Sn3ZnBa (I4mm); HSE06 (remark: doubtful: it includes the strain energy of another functional's geometry); enthalpy of formation -0.38 eV per atom
Fe2Pt3Ni2 (Cm); MACE-MPA-0 (machine-learned potential); average volume per atom 13.5 A^3/atom
CaPtO3 (Cmcm); PBEsol; bulk modulus B 166 GPa
CoSnP2O8 (P2_1/m); r2SCAN+U; P 3p electron count per atom (filled states) 1.1; P 3p-band center vs. VBM (occupied states) -6.04 eV; O 2p electron count per atom (filled states) 5.0; O 2p-band center vs. VBM (occupied states) -3.89 eV
AgCrSnSe2S2 (Imm2), at 600 K; r2SCAN; lattice thermal conductivity along the a axis 1.2 W/m-K; b-axis lattice thermal conductivity 1.4 W/m-K; LTC along the c-axis 1.2 W/m-K
magnesium dichloride, sheet, +0.5% biaxial strain in its plane; r2SCAN; electron effective mass m* 0.40 m_0
BiGaIr2Nb2 (I-42d); r2SCAN; Nb 4d electron count per atom (filled states) 4.1; Nb 4d-band center vs. VBM (occupied states) -2.22 eV; Ir 5d electron count per atom (filled states) 7.9; Ir 5d-band center vs. VBM (occupied states) -3.03 eV; Ga 4s electron count per atom (filled states) 1.2; Ga 4s-band center vs. VBM (occupied states) -6.50 eV
HfThN2Te (P2_1/m); HSE06; calculated minimum direct energy gap 2.35 eV; calculated fundamental gap including spin–orbit effects 2.03 eV; calculated minimum direct band gap with spin-orbit coupling 2.25 eV
C28H16N4O2S2 (P-1); r2SCAN+rVV10; m_h* (9° from c*) 1.9 m_0; hole effective mass at 9° from the a axis 4.0 m_0; effective mass of holes at 2° to the ac-plane normal 26 m_0
Pd4SeS7 (P3m1); HSE06+D3(BJ); enthalpy of formation -0.32 eV per atom
Ca4AsTe2Cl (I4/mmm); PBEsol; average volume per atom 28.9 A^3/atom
Sn2CdI6 (C2/m); HSE06 with spin-orbit coupling where it matters, at 300 K; valence-band DOS effective mass m_d* from HSE06 2.33 m_0